DFT results

formula, space group, method, min. optical phonon freq. [cm^-1]
WVSe2S2, "P-6m2, #187", r2SCAN+U+rVV10, 24